DFT results

Task: estimate the derived from displacements and Berry phases for the dielectric response (r²SCAN+rVV10) result for La4O10 (space group C2/m, monoclinic).
Answer: frequency of the softest polar mode 55 1/cm